DFT results

Calculations on TlPb2NpCl8 in P2/m, No. 10 with r²SCAN+U yield a net magnetic moment of 0.33 μB per atom.
Calculations on the MgVB4(0001) surface in P6/mmm, No. 191 with r2SCAN meta-GGA yield a work function of 3.49 eV.
Calculations on Ti2FeNiRh2Al2 in P-4m2, No. 115 with r2SCAN meta-GGA yield a volume of 13.3 Å³ per atom.
With r²SCAN0, we obtain for SnP2S6 in R3, No. 146 a formation energy of -0.38 eV per atom.
Calculations on Ba4N2HI in R-3m, No. 166 with r²SCAN+rVV10 yield a hole mass (in the ab plane) of 1.7 m_e and a hole mass (along c) of 2.2 m_e.
With r²SCAN+rVV10, we obtain for Cs2InGaBr6 in Fm-3m, No. 225 an energy above hull of 44 meV/atom, a cohesive energy of 3.00 eV/atom and a density of 4.45 g/cm³.
With r2SCAN meta-GGA, we obtain for Al3NPAs in Imm2, No. 44 (at 10 GPa) a lowest optical phonon at the zone centre (negative if imaginary) of 98.74 cm⁻¹, a mean lattice thermal conductivity at 300 K of 28.43 W/(m K) and a mean lattice thermal conductivity at 300 K with a single isotope of each element of 28.43 W/(m K).
With r2SCAN meta-GGA, we obtain for BaNi3 in R-3m, No. 166 (+2% uniaxial strain along [0001]) a lowest optical phonon at the zone centre (negative if imaginary) of 44.49 cm⁻¹.
With MACE-MPA-0 (machine-learned potential), we obtain for Co2Si in Fm-3m, No. 225 (on the lattice of Ir2Si) a lowest optical phonon at the zone centre (negative if imaginary) of 142.3 cm⁻¹.
Calculations on the NdZnAsO(100) surface in P4/nmm, No. 129 (outermost layer NdZnAsO, subsurface NdZnAsO, from the bulk band edges) with HSE06 hybrid DFT (remark: 4f levels left out) yield a surface ionization energy of 4.08 eV.
Calculations on NbMoCN in Pmm2, No. 25 with r2SCAN meta-GGA yield a net magnetic moment of 0.00 μB per atom.
Calculations on MnCr2Se6 in C2/m, No. 12 with r²SCAN+rVV10 yield an elastic constant (C46) of 12.3 GPa.
Calculations on Cu2RhIn in P4/mmm, No. 123 with r2SCAN meta-GGA yield a calculated band gap of 0.00 eV.
With TPSS, we obtain for TiGeSi in Imm2, No. 44 a volume of 14.7 Å³ per atom.
With r2SCAN meta-GGA, we obtain for a neutral missing Se atom (VSe) in ScSbSe in P4/nmm, No. 129 a change of the net moment by a vacancy of 0.00 μB.
Calculations on Co7Al3 in C2/m, No. 12 with r2SCAN meta-GGA yield a shear modulus of 108 GPa and a Young's modulus of 270 GPa.